Within a learned potential, Pt$_{2}$GeP$_{2}$S (P2$_{1}$) (pair: Ge S) is found to have a cost of the cheapest exchange of two atoms by a learned potential, in cells that it relaxed and DFT didn't of 1.81 eV and a height of the lowest other order in the smallest cells, or in any if it lies clearly below the crystal, by a learned potential, in cells that it relaxed and DFT didn't of -4 meV per atom.